First-principles data

Task: estimate the PET-MAD-S 1.6 (machine-learned potential) result for MgAgAs-type ScAuSn.
Answer: volume of the conventional unit cell (Z = 4) 269.9 Å³

Q: What does PBEsol give for Zn₂YSnN in No. 123?
A: The volume of the conventional unit cell is 85.50 Å³ and the number of atoms in the cell is 5.

Q: What does GFN1-xTB (tight binding) give for wurtzite BeTe in P63mc?
A: The volume of the conventional unit cell is 85.67 Å³ and the number of atoms in the cell is 4.

Task: estimate the r²SCAN result for Zn₃Cd₃SeTe₅ in No. 156.
Answer: volume of the conventional unit cell 370.2 Å³ and number of atoms in the cell 12

Task: estimate the r²SCAN result for Th2CN in R-3m.
Answer: volume of the conventional unit cell (hexagonal axes) 220.9 Å³, number of formula units Z 3 and volume per atom 18.41 Å³

Task: estimate the HSE06 result for Pb₂STe in No. 26 (remark: doubtful: it relaxed to a cell whose proportions differ from the given one's by over 8%).
Answer: volume of the conventional unit cell 302.9 Å³ and number of atoms in the cell 8

Task: estimate the Stillinger-Weber (force field) result for Cd3ZnS3Te in P3m1.
Answer: volume of the conventional unit cell 202.9 Å³ and number of atoms in the cell 8

Task: estimate the r²SCAN+rVV10 result for cubic CaF₂.
Answer: volume of the conventional unit cell 159.0 Å³ and number of atoms in the cell 12

Task: estimate the r²SCAN result for Lu₅Co₄Ge₁₀ in No. 127.
Answer: volume of the conventional unit cell 644.9 Å³, number of formula units Z 2 and volume per atom 16.97 Å³

Q: What does MACE-MPA-0 (machine-learned potential) give for Zr₃Hf₂TiGe₂P in No. 40?
A: The volume of the conventional unit cell (36 atoms) is 665.0 Å³.

Task: estimate the r²SCAN result for PbBO₃ in No. 167.
Answer: volume of the conventional unit cell (hexagonal axes, 30 atoms) 384.3 Å³

Task: estimate the PET-MAD-S 1.6 (machine-learned potential) result for LaTa2Ge2C in P4/mmm.
Answer: volume of the conventional unit cell 107.4 Å³ and number of atoms in the cell 6

Q: What does PET-OMat-S (machine-learned potential) give for U₂Co₃Si in No. 194?
A: The volume of the conventional unit cell is 169.7 Å³ and the number of formula units Z is 2.

Task: estimate the r²SCAN result for AgCuHgGeSe4 in Ama2.
Answer: volume of the conventional unit cell 804.6 Å³ and number of formula units Z 4

Q: What does r²SCAN give for BaNi₄Si₁₂ in No. 204?
A: The volume of the conventional unit cell (Z = 2) is 540.3 Å³.

Q: What does r²SCAN+rVV10 give for Ge₂Te₃ in No. 162?
A: The volume of the conventional unit cell (10 atoms) is 296.2 Å³ and the volume per atom is 29.62 Å³.

Q: What does PBE give for MoW2 in P-3m1?
A: The volume of the conventional unit cell is 48.17 Å³ and the number of atoms in the cell is 3.

Task: estimate the r²SCAN result for ScAl₄N₅ in No. 186.
Answer: volume of the conventional unit cell 216.2 Å³, number of formula units Z 2 and volume per atom 10.81 Å³

Task: estimate the r²SCAN result for BiRhGeO₆ in No. 163.
Answer: volume of the conventional unit cell (Z = 2) 218.2 Å³

Task: estimate the r²SCAN+rVV10 result for PbAt₂ in No. 36.
Answer: volume of the conventional unit cell (Z = 4) 534.2 Å³

Task: estimate the MACE-MPA-0 (machine-learned potential) result for Cd₂Zn₃Se₅ in No. 119.
Answer: volume of the conventional unit cell (20 atoms) 523.2 Å³

Q: What does LDA give for Ir₂Ni₂Ge₃Si in No. 6?
A: The volume of the conventional unit cell is 111.4 Å³ and the number of atoms in the cell is 8.

Task: estimate the HSE06 result for Cu₂SrCaMg₂Si₂N₆ in No. 5.
Answer: volume of the conventional unit cell 340.4 Å³ and number of atoms in the cell 28

Q: What does r²SCAN+rVV10 give for Fe(OH)Cl in No. 12?
A: The volume of the conventional unit cell (16 atoms) is 209.0 Å³.